{"compound": "Mg2CdO3", "space_group": "#9", "method": "r²SCAN", "modulus of rigidity (G) [GPa]": 37.9, "E [GPa]": 103, "Poisson ratio": 0.35, "density ρ [g/cm^3]": 4.40, "bulk modulus −V(∂P/∂V) [GPa]": 118, "universal anisotropic index": 2.3}
{"compound": "FeSc(AsO4)2", "space_group": "#119", "method": "r2SCAN+U", "modulus of rigidity (G) [GPa]": 73.0, "E [GPa]": 191, "Poisson ratio": 0.31, "density ρ [g/cm^3]": 4.69, "bulk modulus −V(∂P/∂V) [GPa]": 161, "universal anisotropic index": 0.63}
{"compound": "Li2(N2H4)(BH4)2", "space_group": "#19", "method": "r2SCAN+rVV10", "modulus of rigidity (G) [GPa]": 9.6, "E [GPa]": 24.0, "Poisson ratio": 0.25, "density ρ [g/cm^3]": 0.88, "bulk modulus −V(∂P/∂V) [GPa]": 15.2, "universal anisotropic index": 0.69}
{"compound": "Sm2(O2)(SeO3)2·2H2O", "space_group": "#14", "method": "r2SCAN+rVV10", "modulus of rigidity (G) [GPa]": 26, "E [GPa]": 62}